{"compound": "K2Pd3Te4", "space_group": "P6222", "method": "HSE06", "calculated smallest valence-to-conduction band separation at the same k-point [eV]": 1.14, "calculated electronic band gap Eg with SOC included [eV]": 0.96, "mass per unit volume [g/cm3]": 5.41, "decomposition energy (negative if stable) [meV/atom]": -35}
{"compound": "tetragonal lanthanum orthovanadate", "space_group": "I41/amd", "method": "Boltzmann equation in the hybrid HSE06", "κC/(κP + κC) at 300 K (phonon BTE, HSE06) [%]": 3.66, "anisotropy factor κ_lat(max)/κ_lat(min) at T = 300 K from the BTE with the HSE06 hybrid functional": 1.52, "smallest eigenvalue of the HSE06 κl tensor at 300 K [W/m-K]": 6.70, "mean frequency-normalised phonon linewidth at 300 K from HSE06 Boltzmann transport [%]": 1.73, "average lattice thermal conductivity at 300 K from the Boltzmann transport equation (HSE06) [W/m-K]": 7.83}
{"compound": "TlAgUSe4", "space_group": "P-1", "method": "r2SCAN+rVV10", "DOS at EF with SOC [per eV per atom]": 0.18}
{"compound": "3C-carborundum", "system": "interstitial B diffusion, 3+ charge state", "method": "HSE06", "three-dimensional migration energy [eV]": 3.08}
{"compound": "CuInHfSe2S", "space_group": "Cmcm", "method": "r²SCAN", "strongest infrared line wavenumber [cm^-1]": 97, "absolute infrared intensity of the most intense band [km/mol]": 679, "total IR intensity [km/mol]": 2549, "maximum polar-mode LO frequency ωLO [cm^-1]": 288}
{"compound": "Ag2Mo3O9(SeO3)", "space_group": "P21/c", "method": "r²SCAN", "E_hull [meV/atom]": 5, "cohesive energy [eV per atom]": 4.85, "mass per unit volume [g/cm3]": 5.11}
{"compound": "vertical SnS/MoSSe heterostructure of monolayers", "method": "r2SCAN+rVV10 with HSE06 band edges", "conduction band discontinuity ΔEc (positive if higher in SnS) [eV]": 0.610}
{"compound": "AgBSe2", "space_group": "I-42d", "method": "HSE06", "calculated E_gap [eV]": 2.62}
{"compound": "CaMg2At6", "space_group": "C2/m", "method": "r2SCAN+rVV10", "E_hull [meV/atom]": 10, "mass per unit volume [g/cm3]": 6.31, "E_form (SOC) [eV per atom]": -1.015}
{"compound": "tetratin triphosphide (Sn4P3)", "space_group": "R-3m", "method": "r²SCAN", "ε″ (interband, 0.5 eV)": 22, "ε″ (interband, 0.75 eV)": 15, "ε″ (interband, 1 eV)": 20, "ε″ (interband, 1.25 eV)": 37, "ε″ (interband, 1.5 eV)": 51, "ε″ (interband, 2 eV)": 50}
{"compound": "zincblende gallium mononitride", "space_group": "F-43m", "method": "PBEsol, with HSE06's band energies", "μ_amb [cm²/Vs]": 187}
{"compound": "Ba2Ti6O13", "space_group": "C2/m", "system": "(1 0 0)-oriented surface", "method": "r²SCAN", "r²SCAN adsorption energy of F [eV]": -3.224}